Simulation summary

1. LaBiS (P4/nmm): PET-OMat-S (machine-learned potential) cell volume 169.0 Å³, number of atoms in the cell 6, volume per atom 28.16 Å³
2. Rb4AuCl3 (Cmmm): DFT-r2SCAN cell volume 601.9 Å³, number of formula units Z 2, volume per atom 37.62 Å³
3. CsAgPo (P4/nmm): CAM-B3LYP+SOC cell volume (Z = 2) 241.0 Å³
4. GaInNAs (Pmc2$_{1}$): DFT-HSE06 cell volume 149.1 Å³, number of atoms in the cell 8
5. Cd$_{2}$Hg (I4/mmm): DFT-r2SCAN cell volume 136.9 Å³, number of formula units Z 2
6. Na2CuSbS4 (I-4): DFT-HSE06 cell volume (16 atoms) 395.0 Å³
7. Ag$_{2}$ZrB$_{2}$O$_{6}$ (C2/m): DFT-r2SCAN cell volume (22 atoms) 260.3 Å³
8. SnS2 (Pbca): DFT-PBEsol cell volume (Z = 8) 509.5 Å³